DFT results

| formula | symmetry | case | method | remark | result | experimental value |
|---|---|---|---|---|---|---|
| h-MgO | No. 194 | - | r2SCAN shifted to the HSE06 gap | - | onset of direct absorption at 1 per μm 5.11 eV; theoretical onset above band gap 0.07 eV; onset of direct absorption at 10 per μm 6.11 eV; direct absorption at 589 nm 0.00 per μm; efficiency of an ideal solar cell 0.5 μm thick by direct absorption 0.0 % | - |
| RhAgZn2 | P4/mmm | - | r²SCAN | - | bulk modulus 153 GPa | - |
| MgMn6As4 | No. 187 | - | r²SCAN | metallic, and in good metals electrons carry most of the heat | bulk over shear modulus 1.68; longitudinal sound speed 4.43 km/s; transverse sound speed 2.55 km/s; mean sound speed 2.83 km/s; Debye temperature 332 K; minimum lattice thermal conductivity 0.82 W/(m K) | - |
| Sr2UHfP4 | No. 10 | - | r²SCAN | - | volume 24 Å³/atom | - |
| KSr2Nb3O9 | No. 164 | - | r²SCAN | - | nearest neighbours (Nb–O) 2.00 Å; nearest neighbours (Sr–O) 2.82 Å; nearest neighbours (K–O) 2.85 Å | - |
| Sn2SeS | No. 31 | conduction electrons | r2SCAN+SOC | The undoped crystal's own electrons and holes change the coefficient by 10 μV/K or more up to 10¹⁸ per cm³ at 900 K, and the second set's often at heavier doping and lower temperature too. Those values hang on the gap, and on giving electrons and holes the same relaxation time. r2SCAN usually makes a gap too narrow. HSE06 gives these bands a gap of 1.01 eV | Seebeck coefficient at 600 K (doping 1e+18 per cm³) -499 μV/K; Seebeck coefficient at 600 K (doping 1e+19 per cm³) -307 μV/K; Seebeck coefficient at 600 K (doping 1e+20 per cm³) -163 μV/K; Seebeck coefficient at 600 K (doping 1e+21 per cm³) -76 μV/K | - |
| SrZnSb | No. 12 | - | HSE | - | lowest optical phonon at the zone centre (negative if imaginary) 74.47 cm⁻¹ | - |
| Ac3AgHg2 | No. 65 | - | r²SCAN | - | states at Fermi level with spin-orbit coupling 0.70 per eV per atom | - |
| PbO2 | I41/amd | +3% biaxial strain in the (100) plane | HSE | doubtful | theoretical smallest direct gap 1.048 eV | - |
| niningerite (MgS) | - | - | r2SCAN+rVV10 | - | mean linear thermal expansion at 300 K in the full quasi-harmonic approximation by r2SCAN 16.2 10⁻⁶/K; share of the positive part of the expansion at 300 K that modes with a negative Grüneisen parameter cancel, by r2SCAN 0.00 % | linear thermal expansion coefficient 14.6 10⁻⁶/K (cubic) |
| Fe3Ni6Al | No. 11 | - | r²SCAN | - | site moments (Al) -0.03 μB | - |
| TiNbPd4Al2 | No. 187 | 1 + 1 superlattice | r²SCAN | - | density of states within about 0.4 eV of the Fermi level 0.528 states/eV per atom | - |
| Pu2TcH6 | No. 225 | - | r²SCAN | - | net magnetic moment 1.2 μB/atom | - |
| AuSiAs | R3m | -3% uniaxial strain along [11-20] | r²SCAN | - | lowest optical phonon at the zone centre (negative if imaginary) 83.00 cm⁻¹; mean electronic relative permittivity 11.69; long-wavelength refractive index (mean over directions) 3.420 | - |
| Pt6Cd2B | Fm-3m | - | r²SCAN | - | shear modulus 48 GPa; Young's modulus 134 GPa | - |
| RbLi2F3(100) surface | No. 71 | 3.8 Å film | HSE | - | theoretical band gap 7.5 eV | - |